First-principles data

Q: What does GGA-PBEsol give for ScAuIn (space group F-43m)?
A: The softest optical mode frequency at q = 0 (negative if unstable) is 133.3 cm^-1, the average linear CTE at 300 K is 11.12 10⁻⁶/K, the Grüneisen coefficient at a temperature of 300 K is 1.691, the Cp(300 K) is 75.48 J/(mol K) and the S at 298.15 K is 121.05 J/(mol K).

Task: estimate the GGA-PBEsol result for TaRh (space group P4/mmm).
Answer: softest optical mode frequency at q = 0 (negative if unstable) 140.2 cm^-1, average linear CTE at 300 K 7.709 10⁻⁶/K, Grüneisen coefficient at a temperature of 300 K 2.296, Cp(300 K) 49.66 J/(mol K) and S at 298.15 K 74.82 J/(mol K)

Q: What does GGA-PBEsol give for Nb2MoRu (space group P4/mmm)?
A: The softest optical mode frequency at q = 0 (negative if unstable) is 149.8 cm^-1, the average linear CTE at 300 K is 5.630 10⁻⁶/K, the in-plane (⊥ c) coefficient of linear thermal expansion at 300 K is 5.150 10⁻⁶/K, the linear thermal expansion coefficient parallel to the c axis at 300 K is 6.591 10⁻⁶/K, the Grüneisen coefficient at a temperature of 300 K is 1.692 and the Cp(300 K) is 95.32 J/(mol K).

Q: What does r²SCAN give for HfCuGaAl (space group Pmmm)?
A: The softest optical mode frequency at q = 0 (negative if unstable) is 109.1 cm^-1, the average linear CTE at 300 K is 11.89 10⁻⁶/K, the Grüneisen coefficient at a temperature of 300 K is 1.828, the Cp(300 K) is 96.28 J/(mol K) and the S at 298.15 K is 134.24 J/(mol K).

Experiment gives TaAl3 (I4/mmm) a linear thermal expansion coefficient of 11.7 10⁻⁶/K.
Q: What does PET-OMAD-S (machine-learned potential) give for TaAl3 (space group Pm-3m)?
A: The softest optical mode frequency at q = 0 (negative if unstable) is 189.8 cm^-1, the average linear CTE at 300 K is 12.91 10⁻⁶/K, the Grüneisen coefficient at a temperature of 300 K is 1.956, the Cp(300 K) is 92.32 J/(mol K) and the S at 298.15 K is 120.60 J/(mol K).

Task: estimate the PET-OMAD-S (machine-learned potential) result for Ga3P2As (space group Pmn2_1).
Answer: softest optical mode frequency at q = 0 (negative if unstable) 60.06 cm^-1, average linear CTE at 300 K 4.688 10⁻⁶/K, Grüneisen coefficient at a temperature of 300 K 0.580, Cp(300 K) 134.88 J/(mol K) and S at 298.15 K 177.54 J/(mol K)

Task: estimate the r²SCAN result for B5N3As2 (space group Imm2).
Answer: softest optical mode frequency at q = 0 (negative if unstable) 185.4 cm^-1, average linear CTE at 300 K 5.859 10⁻⁶/K, Grüneisen coefficient at a temperature of 300 K 1.433, Cp(300 K) 135.7 J/(mol K) and S at 298.15 K 93.62 J/(mol K)

Q: What does GGA-PBEsol give for TiIn (space group P4/mmm)?
A: The softest optical mode frequency at q = 0 (negative if unstable) is 173.0 cm^-1, the average linear CTE at 300 K is 11.43 10⁻⁶/K, the Grüneisen coefficient at a temperature of 300 K is 1.720, the Cp(300 K) is 49.20 J/(mol K) and the S at 298.15 K is 67.40 J/(mol K).